Calculated properties

1. SnGe4C7 [P3m1, no. 156]: HISS cell volume V (12 atoms) 137.3 Å³
2. WMoS4 [P-6m2, no. 187]: HSE06+D3(BJ) unit cell volume 100.1 Å³, number of formula units Z 1
3. Y5Sb4Te [Immm, no. 71]: DFT-r2SCAN cell volume V (20 atoms) 596.6 Å³
4. In4P2AsSb [P-42m, no. 111]: MACE-MPA-0+D3(BJ) (machine-learned potential) cell volume V 229.1 Å³, number of atoms in the cell 8